Calculated properties

Within r2SCAN+rVV10 with HSE06 band edges, FePd(100)/YAlO3(001) (remark: this method failed a lab check: a barrier's change between two metals on one substrate) is found to have an electron Schottky barrier of 3.52 eV and a hole Schottky barrier of 3.84 eV.
La3In on top of Si(001) was studied in r2SCAN with HSE06 band edges (remark: this method failed its lab check), where its electron Schottky barrier equals 0.10 eV and its hole Schottky barrier equals 1.02 eV.